Compound  Space group  Method  Energy offset between the first and second valence bands [eV]
Ba5Ga6H2  P-3c1  DFT (r2SCAN)  0.21
YAlO3  Cmcm  DFT (r2SCAN)  0.12
C13H9NO4  P-1  r2SCAN+rVV10  0.12
HgZr(AsO4)2  C2/m  DFT (r2SCAN)  0.27
C8H18Cl2Cu2S2  P21/c  r2SCAN+rVV10  0.00
C6H16O4SSn  P-1  r2SCAN+rVV10  0.04